| Formula | Theory | Remark | Result | expt. |
|---|---|---|---|---|
| P-3m1 HfSe2(0001) on I-42d AgAlTe2(101) | r2SCAN+rVV10 | - | work of separation 0.19 J/m²; shortest distance across 3.59 Å; interface dipole 0.11 eV | - |
| YB6 (111)/ScSb (100) | r2SCAN+rVV10 | - | work of separation 1.04 J/m²; shortest distance across 2.36 Å; contact potential 0.00 eV | - |
| fcc Co (100)/Co2MnGa (100) | r2SCAN+rVV10 | - | work of separation 4.50 J/m²; shortest distance across 2.32 Å; contact potential 0.0264 eV | - |
| Sm2O2S (0001)/RbLaO2 (0001), lattice match 3 | r2SCAN+rVV10 | - | work of separation 0.200 J/m²; shortest distance across 3.29 Å; interface dipole 0.503 eV | - |
| R-3 BaSnF6(10-10) on I41/a SrWO4(001) | r2SCAN+rVV10 | - | work of separation 0.625 J/m²; shortest distance across 2.47 Å; interface dipole 0.175 eV | - |
| Pt (100)/tetragonal BaTiO3 (100) | r2SCAN+rVV10 | this method failed a lab check: work of separation | work of separation 2.09 J/m² | - |
| CuPd(110) on SrF2(110) (fluorite structure) | r2SCAN+rVV10 | this method failed a lab check: a work of adhesion's change between two substrates | work of separation 0.580 J/m²; work of adhesion (at most twice the metal's surface energy) 0.585 J/m²; contact angle 134 degrees | - |
| V(110) on PbF2(111) (fluorite structure) | r2SCAN+rVV10 | this method failed a lab check: a work of adhesion's change between two substrates | work of separation 1.90 J/m²; work of adhesion (at most twice the metal's surface energy) 1.90 J/m²; contact angle 111 degrees | - |
| Ir(001) on CaF2(111) (fluorite structure) | r2SCAN+rVV10 | this method failed a lab check: a work of adhesion's change between two substrates | work of separation 0.520 J/m²; work of adhesion (at most twice the metal's surface energy) 0.521 J/m²; contact angle 149 degrees | - |
| Ba3W2O9 (11-20)/Te (10-10) | r2SCAN+rVV10 | - | work of separation 0.44 J/m²; shortest distance across 3.11 Å; interface dipole -0.92 eV | - |
| Cs2PtC2 (11-20)/monoclinic BiVO4 (010) | r2SCAN+rVV10 | - | work of separation 0.811 J/m²; shortest distance across 2.73 Å; interface dipole -2.85 eV | - |
| TiO2 (101) [I4_1/amd]/ZrSe2 (0001) | r2SCAN+rVV10 | - | work of separation 0.282 J/m²; shortest distance across 2.86 Å; interface dipole 0.101 eV | - |
| P41212 MgAs4(100) on Fm-3m SnTe(110) | r2SCAN+rVV10 | - | work of separation 0.46 J/m²; shortest distance across 2.72 Å; interface dipole -0.09 eV | - |
| Au(111) on WO3(010) (monoclinic tungsten trioxide structure) | r2SCAN+rVV10 | this method failed a lab check: a work of adhesion's change between two substrates | work of separation 0.40 J/m²; work of adhesion (at most twice the metal's surface energy) 0.40 J/m²; contact angle 132 degrees | - |
| tetragonal HfO2 (001)/BiInO3 (110) | r2SCAN+rVV10 | - | work of separation 0.99 J/m²; shortest distance across 2.06 Å; interface dipole 1.77 eV | - |
| HfO2 (001) [Pbca]/CsCuO (100) | r2SCAN+rVV10 | - | work of separation 0.931 J/m²; shortest distance across 2.02 Å; interface dipole 2.56 eV | - |
| Ag2SO4 (011)/IrP3 (110) | r2SCAN+rVV10 | - | work of separation 1.42 J/m²; shortest distance across 2.18 Å; interface dipole 0.610 eV | - |
| Ni (001) in contact with SiO2 (110) (rutile type) | r2SCAN+rVV10 | this method failed a lab check: a work of adhesion's change between two substrates | work of separation 1.39 J/m²; work of adhesion (at most twice the metal's surface energy) 1.39 J/m²; contact angle 122 degrees | Ni on SiO2: work of adhesion 1.02 J/m² (liquid metal, sessile drop) |
| VN (100)/Zr9S2 (110) | r2SCAN+rVV10 | - | work of separation 3.11 J/m²; shortest distance across 2.05 Å; contact potential 0.20 eV | - |
| BaI2 (100)/La2Sn2O7 (100) | r2SCAN+rVV10 | - | work of separation 0.964 J/m²; shortest distance across 2.39 Å; interface dipole -0.602 eV | - |
| YPt3 (100)/MgB4 (101) | r2SCAN+rVV10 | this method failed a lab check: work of separation | work of separation 3.31 J/m² | - |
| trigonal La2O3 (0001)/SrIn2P2 (0001) | r2SCAN+rVV10 | - | work of separation 0.50 J/m²; shortest distance across 2.17 Å; interface dipole -2.35 eV | - |
| P42/mnm IrO2(101) on P63mc BeO(10-10) | r2SCAN+rVV10 | this method failed a lab check: work of separation | work of separation 2.09 J/m² | - |
| PbS (111)/Sr3GaN3 (0001) | r2SCAN+rVV10 | - | work of separation 0.857 J/m²; shortest distance across 2.23 Å; interface dipole 0.312 eV | - |
| ScPt (111)/trigonal La2O3 (0001) | r2SCAN+rVV10 | this method failed a lab check: work of separation | work of separation 1.69 J/m² | - |
| Yb (100)/SrO (100) | r2SCAN+rVV10 | this method failed a lab check: work of separation | work of separation 1.23 J/m² | - |
| SnO (001)/CeO2 (110) | r2SCAN+rVV10 | - | work of separation 0.425 J/m²; shortest distance across 3.39 Å; interface dipole 0.0805 eV | - |